Q: What does r2SCAN+rVV10 give for BeS5Zn4 (space group I-4m2, No. 119)?
A: The volume is 18.3 Å³ per atom.

Q: What does r²SCAN give for InMgSrY (space group F-43m, No. 216)?
A: The reflectance (450 nm) is 57 %, the reflectance (550 nm) is 55 %, the reflectance (633 nm) is 58 % and the reflectance (650 nm) is 59 %.

Task: estimate the PBEsol result for Cd3Mg2Se3Te2 (space group R3m, No. 160) (-1.2% uniaxial strain along [0001]).
Answer: volume 29.6 Å³ per atom

Task: estimate the HSE06 result for C8H4ClN2OTl (space group P21/c, No. 14).
Answer: calculated band gap 3.55 eV

Task: estimate the PBEsol result for a neutral missing silver atom (VAg) in AgF2Na (space group P63/mmc, No. 194) (32-atom cell).
Answer: mean outward shift of the defect site's first shell of neighbours 0.063 Å and largest shift of a host atom 0.720 Å

Q: What does LDA give for the (10-10) surface of YAu2In (space group P63/mmc) (12.2 Å film) (remark: doubtful: it includes the strain energy of another functional's geometry)?
A: The surface energy is 1.71 J/m².

Task: estimate the r²SCAN result for IrNbTaZr (space group F-43m, No. 216).
Answer: bulk modulus 206 GPa

Task: estimate the r²SCAN result for a-Si0.65Al0.21B0.14O0.678N0.765 (remark: a learned potential made the glass).
Answer: static dielectric constant 6.880